Computed values

Within r2SCAN+SOC, CaY2Te4 (P2/m) (remark: The undoped crystal's own electrons and holes change the coefficient by 10 μV/K or more up to 10¹⁹ per cm³ at 900 K, and the second set's often at heavier doping and lower temperature too. Those values hang on the gap, and on giving electrons and holes the same relaxation time. r2SCAN usually makes a gap too narrow. HSE06 gives these bands a gap of 0.90 eV) is found to have an intrinsic S at 600 K of -102 μV K⁻¹ and an intrinsic S at 900 K of -105 μV K⁻¹.